Simulation summary

compound; space group; method; result
CaFeB4; Pbam; r2SCAN; "shear modulus 184 GPa; Young's modulus 414 GPa; Poisson ratio 0.12; density 4.09 g/cm³; hydrostatic bulk modulus 181 GPa; universal anisotropy index 0.08"
GeTe2; P2_1/c; r2SCAN+rVV10; "shear modulus 7 GPa; Young's modulus 17 GPa"
ZnGaON; Pmc2_1; r2SCAN; "shear modulus 66 GPa; Young's modulus 175 GPa"
Tm6CoBi2; P-62m; r2SCAN+rVV10; "shear modulus 35.8 GPa; Young's modulus 91.1 GPa; Poisson ratio 0.27; density 10.6 g/cm³; hydrostatic bulk modulus 66.4 GPa; universal anisotropy index 0.46"